| Formula | Symmetry | Method | Bulk elastic modulus [GPa] |
|---|---|---|---|
| Mg5PdIn4 | P4/mmm | DFT-r2SCAN | 53 |
| V5Co7 | C2/m | PET-OMat-S (machine-learned potential) | 205 |
| Hf2TaIn | P4/mmm | DFT-r2SCAN | 123 |
| Rb2BaO2 | P21/c | r2SCAN+rVV10 | 25 |